Simulation summary

Task: estimate the PBEsol result for CrCuAl intermetallic (P4/nmm).
Answer: volume of the unit cell 73.05 Å³ and number of formula units Z 2

Q: What does r2SCAN give for WC-type TaC (P-6m2)?
A: The volume of the unit cell (2 atoms) is 22.99 Å³.

Task: estimate the MS2 result for 2H-gallium(III) phosphide.
Answer: volume of the unit cell 82.89 Å³ and number of formula units Z 2

Task: estimate the PBEsol result for S3 Sc4 Se1 (Cmmm).
Answer: volume of the unit cell 283.3 Å³ and number of formula units Z 2

Q: What does r2SCAN give for the sodium barium nickel hydride NaBaNiH3 (P63/mmc)?
A: The volume of the unit cell (12 atoms) is 173.0 Å³.

Q: What does MACE-MPA-0 (machine-learned potential) give for Au2CdZn3AlGaS8 (P1)?
A: The volume of the unit cell is 350.2 Å³ and the number of atoms in the cell is 16.

Task: estimate the r2SCAN+U+rVV10 result for Al1 Fe6 In4 Mn1 O18 (P1).
Answer: volume of the unit cell 324.0 Å³, number of formula units Z 1 and volume per atom 10.80 Å³

Task: estimate the SevenNet-l3i5 (machine-learned potential) result for CdSrCuO3 (Imm2).
Answer: volume of the unit cell (Z = 2) 165.2 Å³ and volume per atom 13.76 Å³